First-principles data

Within DFT (r2SCAN), PtCu5Zn6 [Immm, #71] is found to have a spectral width of the hyperbolic regime of 0.00 eV and an average interband ε₂ between 800 and 2500 nm of 40.

PrRu3B2 [P6/mmm, #191] was studied in DFT (r2SCAN), where its spectral width of the hyperbolic regime equals 0.00 eV and its average interband ε₂ between 800 and 2500 nm equals 46.